- C<sub>14</sub>H<sub>12</sub>Co<sub>3</sub>N<sub>2</sub>O<sub>12</sub> in P-1, triclinic: r²SCAN+rVV10 N 2p electron count per atom (filled states) 3.3, N 2p-band center vs. VBM (occupied states) -5.45 eV, H 1s electron count per atom (filled states) 0.5, H 1s-band center vs. VBM (occupied states) -7.45 eV, Co 3d electron count per atom (filled states) 7.2, Co 3d-band center vs. VBM (occupied states) -1.89 eV
- Nb<sub>6</sub>BiSb in Pm-3, cubic: r2SCAN Sb 5s electron count per atom (filled states) 1.3, Sb 5s-band center vs. E<sub>F</sub> (occupied states) -10.62 eV, Sb 5p electron count per atom (filled states) 3.3, Sb 5p-band center vs. E<sub>F</sub> (occupied states) -4.21 eV
- ZrNbSb in Pnma: r2SCAN Sb 5p electron count per atom (filled states) 3.5, Sb 5p-band center vs. E<sub>F</sub> (occupied states) -4.23 eV
- Sc<sub>4</sub>Ag<sub>3</sub>In in R-3m, rhombohedral: r2SCAN In 5p electron count per atom (filled states) 3.0, In 5p-band center vs. E<sub>F</sub> (occupied states) -2.23 eV
- PbCeBr<sub>6</sub> in R-3, rhombohedral: r²SCAN+rVV10 Pb 6s electron count per atom (filled states) 2.0, Pb 6s-band center vs. VBM (occupied states) -6.34 eV, Pb 6p electron count per atom (filled states) 1.3, Ce 5d electron count per atom (filled states) 2.0, Ce 4f electron count per atom (filled states) 1.0, Ce 4f-band center vs. VBM (occupied states) -0.90 eV
- MnFeCoGa in Pmmm, orthorhombic: r2SCAN Mn 3d electron count per atom (filled states) 5.8, Mn 3d-band center vs. E<sub>F</sub> (occupied states) -2.55 eV, Fe 3d electron count per atom (filled states) 6.8, Fe 3d-band center vs. E<sub>F</sub> (occupied states) -2.74 eV, Co 3d electron count per atom (filled states) 7.7, Co 3d-band center vs. E<sub>F</sub> (occupied states) -2.73 eV
- Y<sub>2</sub>MnGe<sub>3</sub> in Pmm2, orthorhombic: r2SCAN Y 4d electron count per atom (filled states) 2.1, Y 4d-band center vs. E<sub>F</sub> (occupied states) -2.49 eV, Mn 3d electron count per atom (filled states) 5.6, Mn 3d-band center vs. E<sub>F</sub> (occupied states) -3.13 eV, Ge 4s electron count per atom (filled states) 1.3, Ge 4s-band center vs. E<sub>F</sub> (occupied states) -9.27 eV
- Zr<sub>5</sub>FePt<sub>2</sub> in Pbam, orthorhombic: r2SCAN Zr 4d electron count per atom (filled states) 3.0, Zr 4d-band center vs. E<sub>F</sub> (occupied states) -2.13 eV, Fe 3d electron count per atom (filled states) 7.0, Fe 3d-band center vs. E<sub>F</sub> (occupied states) -2.08 eV, Pt 5d electron count per atom (filled states) 8.8, Pt 5d-band center vs. E<sub>F</sub> (occupied states) -4.02 eV
- Sc<sub>3</sub>SiC in Cmcm, orthorhombic: r2SCAN Sc 3d electron count per atom (filled states) 1.8, Sc 3d-band center vs. E<sub>F</sub> (occupied states) -2.08 eV, Si 3p electron count per atom (filled states) 3.4, Si 3p-band center vs. E<sub>F</sub> (occupied states) -2.39 eV, C 2p electron count per atom (filled states) 3.5, C 2p-band center vs. E<sub>F</sub> (occupied states) -2.41 eV
- LaRuP in P2<sub>1</sub>3, cubic: r2SCAN La 5d electron count per atom (filled states) 2.1, La 5d-band center vs. E<sub>F</sub> (occupied states) -2.23 eV, La 4f electron count per atom (filled states) 0.2, La 4f-band center vs. E<sub>F</sub> (occupied states) -1.44 eV, Ru 4d electron count per atom (filled states) 7.5, Ru 4d-band center vs. E<sub>F</sub> (occupied states) -2.09 eV
- TiTaFe<sub>4</sub> in F-43m, cubic: r2SCAN Ti 3d electron count per atom (filled states) 2.9, Ti 3d-band center vs. E<sub>F</sub> (occupied states) -2.19 eV, Ta 5d electron count per atom (filled states) 4.1, Ta 5d-band center vs. E<sub>F</sub> (occupied states) -2.75 eV, Fe 3d electron count per atom (filled states) 6.8, Fe 3d-band center vs. E<sub>F</sub> (occupied states) -2.77 eV
- V<sub>2</sub>CuAl in P2<sub>1</sub>/m, monoclinic: r2SCAN V 3d electron count per atom (filled states) 4.0, V 3d-band center vs. E<sub>F</sub> (occupied states) -1.57 eV, Cu 3d electron count per atom (filled states) 9.7, Cu 3d-band center vs. E<sub>F</sub> (occupied states) -3.82 eV, Al 3p electron count per atom (filled states) 2.6, Al 3p-band center vs. E<sub>F</sub> (occupied states) -3.80 eV